First-principles data

TaSnS2 in P63/mmc, neutral O interstitial, 32-atom cell | DFT (r2SCAN) (remark: doubtful: the k-mesh, or the interpolation on it, may be too coarse) | average DOS within approximately ±0.4 eV of the Fermi level 0.277 states/eV per atom
ZrTe2 in #164, H_i^{×} defect, 27-atom simulation cell, -0.75% equibiaxial strain parallel to (0001) | PBE+D3(BJ) | average DOS within approximately ±0.4 eV of the Fermi level 0.360 states/eV per atom
TiWAl6 in #12 | SCAN | average DOS within approximately ±0.4 eV of the Fermi level 0.251 states/eV per atom
TiCuSb in #194, Nb_Ti defect, 1 of 12 replaced | DFT-PBE | average DOS within approximately ±0.4 eV of the Fermi level 0.958 states/eV per atom